Calculated properties

## hexagonal Al3 Ni1 Sc3 Si2 (P$\bar{6}$2m, No. 189)
PBEsol results
conventional cell volume (Z = 1): 145.4 Å³
volume per atom: 16.15 Å³